Calculated properties

Cs2MnGaH6 (space group P-3m1) / DFT-HSE06 / computed smallest direct band-gap energy E$_g$,dir 3.05 eV / computed E$_g$ (with SOC) 3.00 eV
RbCeTe2 (space group R-3m) / r2SCAN+rVV10 / computed smallest direct band-gap energy E$_g$,dir 1.01 eV / computed E$_g$ (with SOC) 0.93 eV
CrMnS$_4$Tl$_2$ (space group Fddd) / DFT-HSE06 / computed smallest direct band-gap energy E$_g$,dir 1.56 eV
fluorite-type F$_2$Sr / DFT-HSE06 / computed smallest direct band-gap energy E$_g$,dir 9.12 eV / computed E$_g$ (with SOC) 9.02 eV
F$_{12}$Fr$_2$Ga$_3$K (space group R$\bar{3}$m) / DFT-r2SCAN / computed smallest direct band-gap energy E$_g$,dir 6.50 eV / computed E$_g$ (with SOC) 6.42 eV / computed lowest direct energy gap with spin–orbit effects 6.45 eV
AcAl$_2$O$_6$Pr (space group R32) / DFT-HSE06 (remark: 4f levels left out) / computed smallest direct band-gap energy E$_g$,dir 5.21 eV
Cl$_6$CuLiSn$_2$ (space group R3) / DFT-HSE06 / computed smallest direct band-gap energy E$_g$,dir 3.67 eV / computed E$_g$ (with SOC) 3.55 eV / computed lowest direct energy gap with spin–orbit effects 3.55 eV
AsGeInS (space group P3m1) / DFT-HSE06 / computed smallest direct band-gap energy E$_g$,dir 1.20 eV / computed E$_g$ (with SOC) 1.12 eV
FeGa$_3$ (space group P4$_2$/mnm) / B3LYP / computed smallest direct band-gap energy E$_g$,dir 1.91 eV
9R-SZn (space group R3m) / DFT-HSE06 / computed smallest direct band-gap energy E$_g$,dir 3.42 eV / computed E$_g$ (with SOC) 3.40 eV [experiment: SZn (zincblende, F-43m): band gap = 3.54 eV (300 K, direct); SZn (β, F-43m): band gap = 3.6 eV (0 K)]
CaLa$_4$O$_{13}$Si$_3$ (space group P$\bar{3}$) / DFT-HSE06 / computed smallest direct band-gap energy E$_g$,dir 6.43 eV
triclinic C14H13AgN2O10 (space group #2) / DFT-HSE06 / computed smallest direct band-gap energy E$_g$,dir 3.56 eV / computed E$_g$ (with SOC) 3.53 eV